Computed values

Q: What does hybrid DFT (HSE06) give for AgAl4Ni2Ru in P4/mmm, no. 123?
A: The density of states within about 0.2 eV of the Fermi level is 0.372 states/eV per atom.

Q: What does DFT (r2SCAN) give for a random solid solution of Gd2Ti0.25Sn1.75O7 in Fd-3m, no. 227?
A: The energy of formation is -2.90 eV/atom.

Task: estimate the DFT (r2SCAN) result for Al5Cu2Zr in I4/mmm, no. 139.
Answer: shear modulus 78.7 GPa, Young's modulus 194 GPa, Poisson ratio 0.23, density 4.88 g/cm³, hydrostatic bulk modulus 121 GPa and universal anisotropy index 0.34

Task: estimate the DFT (r2SCAN) result for Mo6Ti in R-3m, no. 166 (constrained to the VMo6 lattice).
Answer: density of states within about 0.2 eV of the Fermi level 0.469 states/eV per atom

Q: What does DFT (r2SCAN) give for BaMg11 in I41/amd?
A: The unscreened plasma energy of free electrons is 3.11 eV, the least unscreened plasma energy over polarisations is 2.83 eV, the lowest plasmon is 9.97 eV, the plasmonic quality −ε1/ε2 at 633 nm is 1.5, the sunlight absorbed by an opaque piece is 20 % and the daylight through a 10 nm film is 23 %.

Q: What does DFT (r2SCAN) give for AgMg5O6 in C2/m?
A: The energy above hull is 86 meV/atom, the cohesive energy is 4.79 eV/atom and the density is 4.53 g/cm³.

Task: estimate the DD-r2SCANH result for AsBr6Li2Tl in R-3, no. 148 (constrained to the Li2TlSbBr6 lattice).
Answer: calculated smallest direct gap 4.220 eV

Q: What does DFT (PBEsol) give for C2TaZr in R-3m, no. 166?
A: The density is 10.47 g/cm³, the energy above competing phases is -18 meV/atom and the states at Fermi level is 0.28 per eV per atom.

Task: estimate the r2SCAN+rVV10 result for CrSiO3 in Pmma (remark: not the ground state).
Answer: mean electron mass 0.57 m_e

Q: What does DFT (r2SCAN) give for CePt5Sb in P-1, no. 2?
A: The field gradient Vzz (Sb) is -25.9 ×10²¹ V/m², the field gradient's asymmetry (Sb) is 0.04, the quadrupole coupling size (Sb) is 340 MHz and the highest NQR line (Sb) is 102 MHz.

Q: What does DFT (r2SCAN) give for Hf2Co5GaB2 in P4/mbm?
A: The nearest neighbours (Co–B) is 2.08 Å, the nearest neighbours (Hf–B) is 2.48 Å and the nearest neighbours (Co–Ga) is 2.52 Å.

Q: What does SOGGA give for AsIn3PSb in Cm, no. 8?
A: The volume is 29.0 Å³/atom.

Q: What does r2SCAN and r2SCAN+rVV10 give for Ca2CdAs2 in Cmc21?
A: The largest Pockels coefficient is 2.97 pm/V, the largest n3r is 79.4 pm/V and the largest n3r over the permittivity along the field is 4.44 pm/V.

Task: estimate the r2SCAN+rVV10 result for CTe3Y4 in Cmmm, no. 65.
Answer: elastic constant (C11) 124 GPa, elastic constant (C12) 49.7 GPa, elastic constant (C13) 61.5 GPa, elastic constant (C22) 127 GPa, elastic constant (C23) 25.9 GPa and elastic constant (C33) 141 GPa

Task: estimate the DFT (r2SCAN) result for A15 Mo3Sn in Pm-3n.
Answer: resistivity rise at 300 K 0.37 % per K, resistivity at 77 K 2.3 μΩ cm, current weighted mean free path at 300 K 5.7 nm, Drude lifetime at 300 K 9.5 fs, electronic thermal conductivity by Wiedemann Franz at 300 K 41 W/(m K) and plasma energy 5.4 eV

Task: estimate the DFT (r2SCAN) result for CuSb4Sc2 in P-4m2, no. 115.
Answer: volume 23.1 Å³/atom